Calculated properties

According to GGA-PBEsol, tetragonal Sc5As4Se (I4/m) has a density of states within about 0.2 eV of the Fermi level of 0.213 states/eV per atom.
According to r²SCAN, hexagonal CaPt5 (P6/mmm) has a density of states within about 0.2 eV of the Fermi level of 0.572 states/eV per atom.
According to r²SCAN, Nb (R-3m) has a density of states within about 0.2 eV of the Fermi level of 1.288 states/eV per atom and a mean Fermi velocity of 4.501 10⁵ m/s.
At the EV93 level, Ta2HfS2Se4 (P3m1) shows a density of states within about 0.2 eV of the Fermi level of 0.586 states/eV per atom.
At the HSE06 level, orthorhombic Mg2La3Zn (Cmmm) shows a density of states within about 0.2 eV of the Fermi level of 0.893 states/eV per atom.
According to AM05, cubic MnCo7 (Im-3m) has a density of states within about 0.2 eV of the Fermi level of 1.415 states/eV per atom, a spin polarisation near the Fermi level of -75.35 % and a largest spin moment on one atom of 2.887 μB.
At the HISS+SOC level, orthorhombic In2Te (Cmcm) (+2% biaxial strain in the (100) plane) shows a density of states within about 0.2 eV of the Fermi level of 0.268 states/eV per atom, an energy relative to the unstrained cell of 3.753 meV/atom and a mean in-plane stress, positive in tension of 0.975 GPa.
At the HSE06+D3(BJ) level, trigonal YGaI (P-3m1) shows a density of states within about 0.2 eV of the Fermi level of 0.141 states/eV per atom.